Calculated properties

1. GaCdSbS in R3m: HSE06 + SOC Seebeck coefficient at zero doping and 600 K with 1/τ(E) ∝ DOS(E) -431 μV K⁻¹, Seebeck coefficient at zero doping and 900 K with 1/τ(E) ∝ DOS(E) -322 μV K⁻¹
2. Nb3Au2 on CdS(10-10): r2SCAN meta-GGA γ_int 0.08 J m-2